Simulation summary

Q: What does PBE give for tungsten mononitride (WN) [No. 186]?
A: The unit-cell volume is 47.63 Å³ and the number of formula units Z is 2.